r²SCAN+U run on Rb2LiFeCl6 in Fm-3m finished: unit cell volume = 985.6 Å³, number of formula units Z = 4
r²SCAN+U run on CsV4Se8O24Cl in I4 finished: unit-cell volume (Z = 2) = 1186 Å³
r²SCANh run on Sc2In4O9 in P-3c1 finished: cell volume = 369.3 Å³, number of formula units Z = 2
r²SCAN run on HfTa2MoC4 in R-3m finished: unit cell volume (hexagonal axes) = 269.3 Å³, number of atoms in the cell = 24
MS2 run on Pb2Sn2SeSTe2 in Pmm2 finished: unit cell volume (8 atoms) = 236.0 Å³
r²SCAN run on MgGa2As2 in R-3m finished: cell volume V (hexagonal axes, 15 atoms) = 318.0 Å³, volume per atom = 21.20 Å³
GGA-PBEsol run on chromium tantalate in Cmmm finished: unit-cell volume (12 atoms) = 128.6 Å³, volume per atom = 10.72 Å³
GGA-PBEsol run on half-Heusler titanium cobalt antimonide finished: cell volume V = 196.9 Å³, number of atoms in the cell = 12
GGA-PBEsol run on Nb2CrMo in P4/mmm finished: cell volume = 61.59 Å³, number of formula units Z = 1
GGA-PBEsol run on zinc selenide in P6_3/mmc finished: volume of the unit cell = 73.92 Å³, number of formula units Z = 2, volume per atom = 18.48 Å³
GGA-PBEsol run on strontium hexafluorogermanate in R-3 finished: cell volume (hexagonal axes, 24 atoms) = 384.4 Å³
r²SCAN run on ScGaN2 in Pna21 finished: unit cell volume (16 atoms) = 204.2 Å³
r²SCAN+U run on chromium(II) chloride in R-3 finished: cell volume V (hexagonal axes) = 1298 Å³, number of formula units Z = 18
GGA-PBEsol run on MgZnO2 in C2/m finished: volume of the conventional unit cell (16 atoms) = 152.7 Å³
RPBE run on rocksalt rubidium chloride finished: volume of the unit cell (8 atoms) = 330.6 Å³
SevenNet-0 (machine-learned potential) run on Sc4AuNi2Zn in R-3m finished: conventional cell volume (hexagonal axes) = 421.1 Å³, number of atoms in the cell = 24, volume per atom = 17.55 Å³
GGA-PBEsol run on Cu2SiTeS2 in Cc finished: volume of the unit cell = 468.5 Å³, number of atoms in the cell = 24
r²SCAN run on Y2SnGe in P2_1/m finished: unit-cell volume = 201.3 Å³, number of formula units Z = 2
PET-MAD-S 1.6 (machine-learned potential) run on InGaAl2N4 in P3m1 finished: unit cell volume (8 atoms) = 95.24 Å³
r²SCAN+rVV10 run on Cu2AlBSe4 in I-4 finished: unit cell volume (Z = 2) = 303.8 Å³
GGA-PBE run on LiMnTe2 in P3m1 finished: unit cell volume = 121.9 Å³, number of atoms in the cell = 4
GGA-PBEsol run on ZrCo2 in Fd-3m finished: unit cell volume = 314.9 Å³, number of atoms in the cell = 24, volume per atom = 13.12 Å³
MACE-MPA-0 (machine-learned potential) run on Na2MgPb in P6_3/mmc finished: volume of the unit cell (Z = 2) = 232.4 Å³, volume per atom = 29.05 Å³
r²SCAN run on TaIrAl in P-62m finished: unit-cell volume = 139.7 Å³, number of formula units Z = 3, volume per atom = 15.52 Å³